Q: What does GGA-PBEsol give for SrTaN2 (P63/mmc)?
A: The phonon contribution to the resistivity at T = 300 K along the best-conducting axis is 35.05 μΩ cm, the ratio of the largest to the smallest principal resistivity is 1.40, the phonon-limited electrical resistivity at 77 K from the Ziman formula is 5.12 μΩ cm, the phonon-limited (1/ρ)(dρ/dT) at T = 300 K is 0.42 % per K, the Drude scattering time τ at 300 K is 4.9 fs and the ħω_p (PBEsol) is 5.09 eV.

Q: What does r2SCAN+rVV10 give for delafossite AgFeO2 (#166)?
A: The magnetic moment per atom is 0.00 μB/atom.

Q: What does r2SCAN+rVV10 give for orthorhombic Co2S2BrCl (#25)?
A: The density is 4.42 g/cm³, the energy relative to competing phases is 74 meV per atom and the cohesion energy is 3.76 eV/atom.

Q: What does r2SCAN+rVV10 give for KGeCl3 (R3c)?
A: The density is 2.53 g/cm³, the energy relative to competing phases is 36 meV per atom and the cohesion energy is 3.29 eV/atom.

Task: estimate the GGA-PBEsol result for CaC2-type YC2 (at 6 GPa).
Answer: electronic density of states near the Fermi level (within about 0.2 eV) 0.244 states/eV per atom, avg. Fermi velocity v_F 9.756 10⁵ m/s, Drude ħω_p (rms average over x, y and z) 7.285 eV, ħω_p,ab 6.845 eV, Drude plasma frequency for light polarized along c 8.094 eV and ⟨ρλ⟩ (orientational average) 9.794 10⁻¹⁶ Ω m²

Q: What does r2SCAN+rVV10 give for K2CaSc2S5 (R3m)?
A: The density is 2.66 g/cm³, the energy relative to competing phases is 63 meV per atom and the cohesion energy is 4.87 eV/atom.

Task: estimate the GGA-PBEsol result for tetragonal ScTiN2 (#123).
Answer: electronic density of states near the Fermi level (within about 0.4 eV) 0.277 states/eV per atom, arithmetic mean of the Voigt and Reuss shear moduli 191.4 GPa, VRH-averaged elastic modulus E 458.6 GPa, maximum zone-centre phonon frequency ω_max of the modelled cell 606.3 cm⁻¹, E_mix (ref. TiN and ScN, both Fm-3m) 25.54 meV per atom and ν_VRH 0.198

Task: estimate the r2SCAN linear response result for CoS2O7 (C2) (transition: Néel).
Answer: Weiss constant θ from linear-response J_ij -20 K, magnon bandwidth from linear-response theory 4 meV and spin-wave velocity v_sw from linear-response theory 2.5 km/s

Q: What does r2SCAN+rVV10 give for tetragonal MgGa2Te4 (#82)?
A: The mean atomic volume is 31.9 Å3/atom.

Q: What does GGA-PBE give for orthorhombic CaAuZn (#62)?
A: The density is 7.69 g/cm³, the energy relative to competing phases is -38 meV per atom, the cohesion energy is 2.65 eV/atom and the Fermi-level density of states is 0.54 per eV per atom.

Task: estimate the GGA-PBE result for the Mn_Ni defect (next to 4 Ge, 4 Pd and 2 Si) in monoclinic Pd2Ni2SiGe3 (#6) (under +3% of biaxial strain in the (001) plane (on the ordered crystal's own axes), 25% Mn).
Answer: electronic density of states near the Fermi level (within about 0.4 eV) 0.383 states/eV per atom, spin polarization ratio near the Fermi energy -21.39 %, cell spin magnetic moment 2.325 μ_B and highest spin moment of any atom 2.337 μ_B

Q: What does r²SCAN give for cubic Hf3Ni3Sb4 (#220)?
A: The density is 10.76 g/cm³ and the cohesion energy is 4.93 eV/atom.

Task: estimate the GGA-PBE result for trigonal PbSnTa2S4 (#164).
Answer: density 7.76 g/cm³, energy relative to competing phases 13 meV per atom, cohesion energy 5.20 eV/atom and Fermi-level density of states 0.32 per eV per atom

Q: What does r²SCAN give for Rb2HfI4Br2 (I4/mmm)?
A: The density is 4.58 g/cm³, the energy relative to competing phases is 2 meV per atom and the cohesion energy is 3.28 eV/atom.

Task: estimate the r2SCAN+rVV10 result for rock-salt BaO (Fm-3m).
Answer: mean atomic volume 21.0 Å3/atom

Q: What does r2SCAN+U give for orthorhombic K3CoO2(O2) (#47) (species: O2, start: crystal)?
A: The first-step weight loss due to O2 release is 3.3 %.

Task: estimate the GGA-PBEsol result for tetragonal Ba2MoWO8 (#82).
Answer: mean atomic volume 16.4 Å3/atom

Task: estimate the r²SCAN result for trigonal Li2MgHgB2 (#156).
Answer: density 4.82 g/cm³, cohesion energy 3.11 eV/atom and Fermi-level density of states 0.237 per eV per atom

Q: What does r²SCAN give for orthorhombic Ti3AsH (#63)?
A: The density is 5.52 g/cm³, the energy relative to competing phases is 21 meV per atom, the cohesion energy is 4.57 eV/atom and the Fermi-level density of states is 0.51 per eV per atom.

Task: estimate the r2SCAN+rVV10 result for orthorhombic CsNbS3 (#36).
Answer: magnetic moment per atom 0.00 μB/atom

Task: estimate the r²SCAN result for orthorhombic Cs2PdP2 (#63).
Answer: r2SCAN electronic dielectric constant 6.67

Task: estimate the r²SCAN result for tetragonal Co3Ni2Be4P (#129) (remark: the magnetic order is undecided).
Answer: highest magnetic moment on any atom 0.57 μ_B, magnetization 0.04 T, magnitude of the spin polarisation P at the Fermi energy 20 % and min(E_non-FM) − E_FM 1 meV per magnetic atom

Task: estimate the PBE+D3 result for triclinic BiAsBr5Cl (#2).
Answer: density 4.61 g/cm³

Task: estimate the PBEsol, Reuss's bound at 300 K result for hexagonal Hf4Al3 (#191).
Answer: PBEsol Reuss bulk modulus K_R at 300 K 118.4 GPa

Q: What does r²SCAN give for monoclinic Si3O4NCl (#8)?
A: The magnetic moment per atom is 0.00 μB/atom.

Task: estimate the GGA-PBE result for tetragonal TiMo2 (#139).
Answer: electronic density of states near the Fermi level (within about 0.2 eV) 0.807 states/eV per atom, avg. Fermi velocity v_F 4.711 10⁵ m/s, arithmetic mean of the Voigt and Reuss shear moduli 86.64 GPa, VRH-averaged elastic modulus E 226.3 GPa, elastic stiffness constant C11 381.0 GPa and elastic stiffness constant C12 98.98 GPa

Task: estimate the r²SCAN result for cubic RuWMo2 (#225).
Answer: θ_D from the mean sound velocity 381.4 K

Task: estimate the PET-MAD-S 1.6 (machine-learned potential) result for Al7P6As (Cm).
Answer: arithmetic mean of the Voigt and Reuss shear moduli 46.63 GPa, VRH-averaged elastic modulus E 116.6 GPa, ν_VRH 0.251, Vickers hardness (empirical model) 7.040 GPa, longitudinal wave velocity of the polycrystalline aggregate 7.401 km/s and transverse wave speed c_T in a polycrystalline solid 4.269 km/s

Q: What does r2SCAN+rVV10 give for RbBa4Bi3O (I4/mcm)?
A: The mean atomic volume is 38.2 Å3/atom.

Q: What does PET-OMAD, quasi-harmonic to first order, on a structure that the potential relaxed and DFT didn't give for cubic NbRuSb (#216)?
A: The α_c (300 K, MLIP) is 8.0 ppm/°C.

Q: What does r²SCAN give for tetragonal LaRu2Ga2B (#123)?
A: The formation enthalpy is -0.68 eV/atom.

Q: What does GGA-PBEsol give for B2 IrAl (#221) (remark: doubtful)?
A: The electronic density of states near the Fermi level (within about 0.2 eV) is 0.266 states/eV per atom.